DFT results

crystal & symmetry & functional & result \\
\hline
Cs$_{2}$Li$_{2}$TiO$_{4}$ & P-1, triclinic & DFT-r2SCAN & unit cell volume (Z = 2) 307.1 Å³ \\
Ca$_{2}$SnTe$_{3}$ & P-3m1, trigonal & PET-OMAD-S (machine-learned potential) & unit cell volume (Z = 1) 188.7 Å³; volume per atom 31.45 Å³ \\